DFT results

Task: estimate the r2SCAN+rVV10 result for Ni5SiTe2 in I4/mmm.
Answer: E_hull 0.0 meV per atom, cohesive energy (E_coh) 4.64 eV atom⁻¹, D(EF) 0.50 per eV per atom, bare Sommerfeld coefficient 9.36 mJ/(mol K²), theoretical density 7.70 g cm⁻³ and formation enthalpy with spin-orbit coupling -0.342 eV atom⁻¹

Task: estimate the r2SCAN result for ScNi6Ge4 in P-6m2.
Answer: E_hull 0.0 meV per atom, cohesive energy (E_coh) 4.76 eV atom⁻¹, D(EF) 0.53 per eV per atom, bare Sommerfeld coefficient 13.9 mJ/(mol K²) and theoretical density 7.96 g cm⁻³

Q: What does r2SCAN+rVV10 give for Ba2AgZrSe5 in Cmc2_1?
A: The E_hull is 78 meV per atom, the cohesive energy (E_coh) is 4.59 eV atom⁻¹, the D(EF) is 0.38 per eV per atom, the bare Sommerfeld coefficient is 8.10 mJ/(mol K²) and the theoretical density is 5.76 g cm⁻³.

Task: estimate the r2SCAN result for YScIn2 in Cmmm.
Answer: E_hull 34 meV per atom, cohesive energy (E_coh) 3.79 eV atom⁻¹, D(EF) 0.54 per eV per atom, bare Sommerfeld coefficient 5.08 mJ/(mol K²) and theoretical density 6.18 g cm⁻³

Q: What does r2SCAN give for Rh2IrGa3 in P4/mmm?
A: The E_hull is 2 meV per atom, the cohesive energy (E_coh) is 5.05 eV atom⁻¹, the D(EF) is 0.30 per eV per atom, the bare Sommerfeld coefficient is 4.20 mJ/(mol K²), the theoretical density is 12.31 g cm⁻³ and the formation enthalpy with spin-orbit coupling is -0.620 eV atom⁻¹.

Task: estimate the r2SCAN result for MgZr3N in Pmmm.
Answer: E_hull 50 meV per atom, cohesive energy (E_coh) 5.50 eV atom⁻¹, D(EF) 0.48 per eV per atom, bare Sommerfeld coefficient 5.65 mJ/(mol K²) and theoretical density 5.42 g cm⁻³

Task: estimate the r2SCAN result for YMg5Ni in Cmcm.
Answer: E_hull 0.0 meV per atom, cohesive energy (E_coh) 2.60 eV atom⁻¹, D(EF) 0.47 per eV per atom, bare Sommerfeld coefficient 7.84 mJ/(mol K²) and theoretical density 2.99 g cm⁻³

Task: estimate the r2SCAN result for Y8GeSe4S3 in R-3m.
Answer: E_hull 4 meV per atom, cohesive energy (E_coh) 5.53 eV atom⁻¹, D(EF) 0.40 per eV per atom, bare Sommerfeld coefficient 14.9 mJ/(mol K²) and theoretical density 5.37 g cm⁻³

Task: estimate the r2SCAN result for Ni5InSe in P4/mmm.
Answer: E_hull 118 meV per atom, cohesive energy (E_coh) 4.10 eV atom⁻¹, D(EF) 0.62 per eV per atom, bare Sommerfeld coefficient 10.15 mJ/(mol K²) and theoretical density 8.92 g cm⁻³

Q: What does r2SCAN+rVV10 give for Sr2AuGaP in P2_1/m?
A: The E_hull is 87 meV per atom, the cohesive energy (E_coh) is 3.73 eV atom⁻¹, the D(EF) is 0.34 per eV per atom, the bare Sommerfeld coefficient is 4.00 mJ/(mol K²), the theoretical density is 5.88 g cm⁻³ and the formation enthalpy with spin-orbit coupling is -0.884 eV atom⁻¹.

Q: What does r2SCAN give for Fe2Rh9Cu in P4/mmm?
A: The E_hull is 44 meV per atom, the cohesive energy (E_coh) is 5.23 eV atom⁻¹, the D(EF) is 0.94 per eV per atom, the bare Sommerfeld coefficient is 26.5 mJ/(mol K²) and the theoretical density is 11.34 g cm⁻³.

Q: What does r2SCAN give for Pd2TiIn in P63/mmc?
A: The E_hull is 62 meV per atom, the cohesive energy (E_coh) is 4.38 eV atom⁻¹, the D(EF) is 0.31 per eV per atom, the bare Sommerfeld coefficient is 2.92 mJ/(mol K²) and the theoretical density is 9.02 g cm⁻³.

Task: estimate the r2SCAN result for SrYIn2 in P4/mmm.
Answer: E_hull 18 meV per atom, cohesive energy (E_coh) 3.25 eV atom⁻¹, D(EF) 0.55 per eV per atom, bare Sommerfeld coefficient 5.20 mJ/(mol K²) and theoretical density 5.67 g cm⁻³

Q: What does r2SCAN give for CaGaF6 in Fm-3m?
A: The E_hull is 155 meV per atom, the cohesive energy (E_coh) is 4.17 eV atom⁻¹, the D(EF) is 1.08 per eV per atom, the bare Sommerfeld coefficient is 20.32 mJ/(mol K²) and the theoretical density is 2.65 g cm⁻³.

Task: estimate the r2SCAN result for VNi14Ge in P4/mmm.
Answer: E_hull 37 meV per atom, cohesive energy (E_coh) 4.69 eV atom⁻¹, D(EF) 1.18 per eV per atom, bare Sommerfeld coefficient 44.5 mJ/(mol K²) and theoretical density 9.12 g cm⁻³

Q: What does r2SCAN give for Hf3Mn2Co7 in R-3m?
A: The E_hull is 100 meV per atom, the cohesive energy (E_coh) is 5.10 eV atom⁻¹, the D(EF) is 0.80 per eV per atom, the bare Sommerfeld coefficient is 22.6 mJ/(mol K²), the theoretical density is 10.81 g cm⁻³ and the formation enthalpy with spin-orbit coupling is -0.214 eV atom⁻¹.